compound & space group & case & method & result \\
\hline
Rb₂CuVS₄ & Fddd, orthorhombic & temp. 300 K & r²SCAN+rVV10 & median speed (heat carriers along the best direction) 1.9 km/s; median lifetime (heat carriers along the best direction) 3.3 ps \\
RuIrTaSe6 & Pmn21 & - & r²SCAN+rVV10 & energy of formation -0.64 eV/atom \\